DFT results

At the PBEsol level, Al3Cu2Co2 in C2/m shows an avg. NN distance at the Al site (12 neighbors) of 2.638 angstrom.